Simulation summary

Within r2SCAN+SOC, IrRuMnSi [F4̄3m, cubic] is found to have a MCA constant of -1.05 MJ/m³ and a magnetocrystalline anisotropy energy of -0.34 meV per magnetic atom.
CuPdRhV [P4mm, tetragonal] was studied in r2SCAN+SOC, where its MCA constant equals 1.13 MJ/m³ and its magnetocrystalline anisotropy energy equals 0.38 meV per magnetic atom.
Within r2SCAN+SOC, V4WMn5 [P4/mmm] is found to have a MCA constant of -1.04 MJ/m³, a magnetocrystalline anisotropy energy of -0.095 meV per magnetic atom and a spin-only magnetisation of 0.21 T.
Ru₄FeV₃ [R3̄m, rhombohedral] was studied in r2SCAN+SOC, where its MCA constant equals 0.27 MJ/m³, its magnetocrystalline anisotropy energy equals 0.090 meV per magnetic atom, its magnetocrystalline anisotropy field μ₀H_A equals 2.1 T, its magnetic hardness parameter equals 1.81, its BH_max limit equals 20 kJ/m³ and its spin-only magnetisation equals 0.32 T.
Co₂Fe [C2/m, monoclinic] was studied in r2SCAN+SOC, where its MCA constant equals 0.17 MJ/m³, its magnetocrystalline anisotropy energy equals 0.012 meV per magnetic atom, its magnetic hardness parameter equals 0.20, its BH_max limit equals 307 kJ/m³ and its spin-only magnetisation equals 2.29 T.
Within r2SCAN+SOC, InPt₆Ni₅ [P2/m, monoclinic] is found to have a MCA constant of 2.31 MJ/m³, a magnetocrystalline anisotropy energy of 0.48 meV per magnetic atom, a magnetocrystalline anisotropy field μ₀H_A of 13 T, a magnetic hardness parameter of 3.88, a BH_max limit of 38 kJ/m³ and a spin-only magnetisation of 0.44 T.
Within r2SCAN+SOC, FeCsCl₄ [Pnma, orthorhombic] is found to have a MCA constant of 0.027 MJ/m³.
Within r2SCAN+SOC, CrLuB₄ [Pbam, orthorhombic] is found to have a MCA constant of 0.043 MJ/m³ and a magnetocrystalline anisotropy energy of 0.015 meV per magnetic atom.